[r2SCAN and r2SCAN+rVV10] ordered Mg₀.₅Zn₀.₅Te [Pmn2₁]: largest Pockels coefficient = 3.28 pm/V, largest n3r = 51.8 pm/V, largest n3r over the permittivity along the field = 5.92 pm/V
[r2SCAN and r2SCAN+rVV10] InSbSe [Cm]: largest Pockels coefficient = 7.00 pm/V, largest n3r = 141 pm/V, largest n3r over the permittivity along the field = 16.9 pm/V
[DFT (r2SCAN)] ordered Ba₀.₇₅Sr₀.₂₅MoO₄ [P1]: largest Pockels coefficient = 0.33 pm/V, largest n3r = 2.06 pm/V, largest n3r over the permittivity along the field = 0.22 pm/V